When the (11$\bar{2}$0) facet of ordered InP$_{0.6}$As$_{0.4}$ [R3m, no. 160] (slab thickness = 8.6 Å) is calculated with PBEsol+D3(BJ) (remark: doubtful: it includes the strain energy of another functional's geometry), the γ$_{surf}$ is 0.85 J/m².

We ran MACE-MPA-0 (machine-learned potential) on the (001) surface of beta-TaNO [P21/c] (7.7 Å film) and found that its γ$_{surf}$ is 1.35 J/m².